Within HSE06 with spin–orbit coupling, shandite-type SnInCo$_3$S$_2$ is found to have an intrinsic Seebeck coefficient at 600 K with DOS scattering of 461 uV/K and an intrinsic Seebeck coefficient at 900 K with DOS scattering of 313 uV/K.
Within r2SCAN with spin–orbit coupling, YPS in Pnma, orthorhombic (remark: The undoped crystal's own electrons and holes change the coefficient by 10 μV/K or more up to 10¹⁹ per cm³ at 600 K and up to 10²⁰ at 900 K, and the second set's often at heavier doping and lower temperature too. Those values, of which some even have their sign reversed, hang on the gap, and on giving electrons and holes the same relaxation time. r2SCAN usually makes a gap too narrow. HSE06 gives these bands a gap of 0.89 eV) is found to have an intrinsic Seebeck coefficient at 300 K with DOS scattering of -842 uV/K, an intrinsic Seebeck coefficient at 600 K with DOS scattering of -488 uV/K and an intrinsic Seebeck coefficient at 900 K with DOS scattering of -347 uV/K.
Within HSE06 with spin–orbit coupling, Rb$_2$Te$_5$ in C2/m, monoclinic is found to have an intrinsic Seebeck coefficient at 600 K with DOS scattering of 344 uV/K and an intrinsic Seebeck coefficient at 900 K with DOS scattering of 164 uV/K.
Cu$_2$Sr$_2$S$_3$ in C2/m, monoclinic was studied in r2SCAN with spin–orbit coupling (remark: The undoped crystal's own electrons and holes change the coefficient by 10 μV/K or more up to 10¹⁸ per cm³ at 900 K, and the second set's often at heavier doping and lower temperature too. Those values hang on the gap, and on giving electrons and holes the same relaxation time. r2SCAN usually makes a gap too narrow. HSE06 gives these bands a gap of 1.84 eV), where its intrinsic Seebeck coefficient at 600 K with DOS scattering equals -814 uV/K and its intrinsic Seebeck coefficient at 900 K with DOS scattering equals -576 uV/K.